Calculated properties

| crystal | symmetry | method | remark | result |
|---|---|---|---|---|
| HfRh6Zn5 | Cmmm, no. 65 | r²SCAN | - | unit cell volume 333.1 Å³; number of atoms in the cell 24 |
| Zr2S2SeTe | P3m1, no. 156 | PBE+D3(BJ) | doubtful | cell volume V 144.0 Å³; number of formula units Z 1; volume per atom 24.00 Å³ |
| InGa3Te2S2 | Pm, no. 6 | r2SCAN+D3(BJ) | - | unit-cell volume 216.8 Å³; number of atoms in the cell 8 |
| LiTaO3 | Cmmm, no. 65 | AM05 | - | volume of the conventional unit cell 254.8 Å³; number of atoms in the cell 20 |
| HfMn6Sn6 | P6/mmm | PET-OMat-S (machine-learned potential) | - | cell volume (Z = 1) 227.8 Å³ |
| CdAu2SnSeS3 | Cm, no. 8 | r2SCAN+rVV10 | - | conventional cell volume (16 atoms) 390.6 Å³ |
| HgIn2S4 thiospinel | - | r²SCAN | - | unit cell volume 1309 Å³; number of atoms in the cell 56; volume per atom 23.38 Å³ |
| PtMn | P4/mmm | PBEsol | not the ground state | volume of the conventional unit cell 29.08 Å³; number of atoms in the cell 2 |